First-principles data

[DFT (r2SCAN)] Sc6Mg5Sn (Cmmm): total spin moment = 0.00 μB/formula unit
[DFT (r2SCAN)] Ba4Sb3O10 (Cm): total spin moment = 0.00 μB/formula unit
[DFT-PBE] Al2BaSe4 (P4/nbm): total spin moment = 0.00 μB/formula unit
[DFT (r2SCAN)] GaCo4 (R-3m): total spin moment = 7.08 μB/formula unit
[r²SCAN+rVV10] Sc3Si4Bi3 (P2_1/m): total spin moment = 0.00 μB/formula unit
[DFT (r2SCAN)] WTiNa2O4 (Pmma): total spin moment = 0.00 μB/formula unit
[DFT (r2SCAN)] NiRaIO6 (P312): total spin moment = 1.00 μB/formula unit
[DFT (r2SCAN)] In5Mg7 (Cmmm): total spin moment = 0.00 μB/formula unit
[DFT (r2SCAN)] Ga3Hg2Cu3Ge4Te16 (P-4): total spin moment = 0.00 μB/formula unit
[DFT-PBE] V4AlS8 (F-43m): total spin moment = 5.00 μB/formula unit
[DFT (r2SCAN)] Np2SrF12 (I4/mcm): total spin moment = 0.00 μB/formula unit
[DFT-PBEsol] AlV3Nb2 (R-3m): total spin moment = 0.00 μB/formula unit
[DFT (r2SCAN)] Tb6Al3Sb (Pmc21) (remark: 4f moments left out): total spin moment = 0.00 μB/formula unit
[WC] W2CoGa (Fm-3m) (remark: another spin order may be lower): total spin moment = 1.16 μB/formula unit
[DFT (r2SCAN)] FeCoPtNi (P4mm) (remark: another spin order may be lower): total spin moment = 5.83 μB/formula unit
[r²SCAN+rVV10] InTeBr (P3m1): total spin moment = 0.00 μB/formula unit